## Na2MnSnS4 (space group I-4, no. 82)
PBEsol results
conventional cell volume: 394.3 Å³
number of formula units Z: 2

## ZrTi3N4 (space group Cmmm, no. 65)
r²SCAN results
conventional cell volume: 162.7 Å³
number of atoms in the cell: 16

## Zr3Nb2Si3B (space group P63/mcm)
r²SCAN results
conventional cell volume (18 atoms): 293.2 Å³

## Sc2HfCu2 (space group P-3m1, no. 164)
r²SCAN results
conventional cell volume (Z = 1): 96.17 Å³

## Sr2Pd (space group Pnma, no. 62)
r²SCAN results
conventional cell volume (Z = 4): 392.6 Å³
volume per atom: 32.72 Å³

## K2La2SiC3O12 (space group Pm, no. 6)
PBEsol results
conventional cell volume (20 atoms): 278.0 Å³
volume per atom: 13.90 Å³

## Hf2ZrRu3Fe3Si3 (space group Imm2, no. 44)
TM results
conventional cell volume: 326.4 Å³
number of atoms in the cell: 24

## TaSnS4 (space group P-6m2, no. 187)
r2SCAN+D3(BJ) results
conventional cell volume (Z = 1): 125.7 Å³
volume per atom: 20.95 Å³

## Pd3Al (space group I4/mmm, no. 139)
MS-PBEl results
conventional cell volume (8 atoms): 115.8 Å³

## FeIr5 (space group Cmmm)
PBEsol results
conventional cell volume (12 atoms): 162.8 Å³

## Ca2TmCu6Ge6 (space group Fmmm, no. 69)
r²SCAN results
conventional cell volume (60 atoms): 1013 Å³

## ZnNiO2 (space group R-3m, no. 166)
PBEsol results
conventional cell volume (hexagonal axes): 111.8 Å³
number of atoms in the cell: 12

## PbAl2Si2O8 (space group P-3, no. 147)
r²SCAN results
conventional cell volume (Z = 1): 180.0 Å³

## HfW2C2 (space group Immm, no. 71)
r²SCAN results
conventional cell volume: 128.3 Å³
number of formula units Z: 2
volume per atom: 12.83 Å³

## CaIr2O5 (space group Pnma, no. 62)
r²SCAN results
conventional cell volume (Z = 4): 352.6 Å³
volume per atom: 11.02 Å³

## Te8O (space group C2, no. 5)
PBEsol results
conventional cell volume (Z = 2): 522.4 Å³
volume per atom: 29.02 Å³

## Mn3Cu3Sn2 (space group P4mm, no. 99)
PBEsol results
conventional cell volume: 111.0 Å³
number of formula units Z: 1

## NaLi2Pb3 (space group P6/mmm, no. 191)
r²SCAN results
conventional cell volume: 165.8 Å³
number of atoms in the cell: 6

## V4AlGa (space group Cmmm)
r²SCAN results
conventional cell volume: 166.6 Å³
number of formula units Z: 2

## OsO2 (space group P4_2/mnm, no. 136)
PBEsol results
conventional cell volume: 63.12 Å³
number of atoms in the cell: 6

## MgZn4Te5 (space group R3m, no. 160)
PBE results
conventional cell volume (hexagonal axes): 914.2 Å³
number of formula units Z: 3

## Na2S (space group P-62m, no. 189)
r²SCAN results
conventional cell volume (Z = 3): 188.5 Å³

## Zr3Ti2Si3 (space group Cmcm, no. 63)
PET-OMat-S (machine-learned potential) results
conventional cell volume (32 atoms): 575.3 Å³

## Pr2MnCoC2 (space group P4_2/mcm, no. 132)
r²SCAN results
conventional cell volume: 214.3 Å³
number of formula units Z: 2

## NbTeSCl2 (space group Cm, no. 8)
r2SCAN+rVV10 results
conventional cell volume: 487.6 Å³
number of atoms in the cell: 20

## RbAsS2 (space group C2/c, no. 15)
r2SCAN+rVV10 results
conventional cell volume: 2885 Å³
number of formula units Z: 24

## Ca2FeGaO6 (space group P2_1/c, no. 14)
r2SCAN+rVV10 results
conventional cell volume: 207.8 Å³
number of atoms in the cell: 20
volume per atom: 10.39 Å³

## W3MoSi8 (space group P2/m)
r²SCAN results
conventional cell volume: 161.1 Å³
number of formula units Z: 1

## ilmenite ZnSnO3
PBEsol results
conventional cell volume (hexagonal axes, Z = 6): 343.6 Å³
volume per atom: 11.45 Å³

## Ti10Mo3Al7 (space group R-3m, no. 166)
PBE results
conventional cell volume (hexagonal axes): 965.4 Å³
number of formula units Z: 3
volume per atom: 16.09 Å³

## In4Ga3P6As (space group Cm)
PBEsol results
conventional cell volume (28 atoms): 654.5 Å³

## AlSiCN (space group P3m1, no. 156)
vdW-DF-cx results
conventional cell volume (Z = 1): 42.52 Å³